{"compound": "HfZr3Co2", "space_group": "Fmm2", "method": "r2SCAN meta-GGA", "resistivity–mean free path product along the worst axis [×10⁻¹⁶ Ω m²]": 21.5}
{"compound": "CaAc2TlN", "space_group": "P4/mmm", "method": "r2SCAN+rVV10", "resistivity–mean free path product along the worst axis [×10⁻¹⁶ Ω m²]": 101}
{"compound": "Ni13Zn3", "space_group": "No. 38", "method": "r2SCAN meta-GGA", "resistivity–mean free path product along the worst axis [×10⁻¹⁶ Ω m²]": 10.5, "current spin polarisation P [%]": 75}
{"compound": "La2LiP3Rh4", "space_group": "No. 115", "method": "r2SCAN meta-GGA", "resistivity–mean free path product along the worst axis [×10⁻¹⁶ Ω m²]": 64.9}
{"compound": "AlZn3Zr3", "space_group": "No. 44", "method": "r2SCAN meta-GGA", "resistivity–mean free path product along the worst axis [×10⁻¹⁶ Ω m²]": 49.9, "current spin polarisation P [%]": 33}
{"compound": "Ni7Pd3", "space_group": "No. 12", "method": "r2SCAN meta-GGA", "resistivity–mean free path product along the worst axis [×10⁻¹⁶ Ω m²]": 8.28, "current spin polarisation P [%]": 43}
{"compound": "CuGa2Rh3", "space_group": "No. 164", "method": "r2SCAN meta-GGA", "resistivity–mean free path product along the worst axis [×10⁻¹⁶ Ω m²]": 13.0}
{"compound": "AlCuRu2Sc4", "space_group": "No. 166", "method": "r2SCAN meta-GGA", "resistivity–mean free path product along the worst axis [×10⁻¹⁶ Ω m²]": 15.8}
{"compound": "As3Rh6SiSr", "space_group": "No. 187", "method": "r2SCAN meta-GGA", "resistivity–mean free path product along the worst axis [×10⁻¹⁶ Ω m²]": 19.5}
{"compound": "ThAu", "space_group": "Cmcm", "method": "r2SCAN meta-GGA", "resistivity–mean free path product along the worst axis [×10⁻¹⁶ Ω m²]": 24.7, "current spin polarisation P [%]": -8}
{"compound": "Ga3PtRu2Sc3", "space_group": "No. 189", "method": "r2SCAN meta-GGA", "resistivity–mean free path product along the worst axis [×10⁻¹⁶ Ω m²]": 26.1}
{"compound": "CoPb3Zr5", "space_group": "No. 193", "method": "r2SCAN meta-GGA", "resistivity–mean free path product along the worst axis [×10⁻¹⁶ Ω m²]": 48.1, "current spin polarisation P [%]": -11}